A phosphorus dopant on a nitrogen site (site 7 of 7) in trigonal CN7V2W6 (P3m1) (doped with 4.76% phosphorus) was studied in HISS, where its density of states within about 0.4 eV of the Fermi level equals 0.328 states/eV per atom.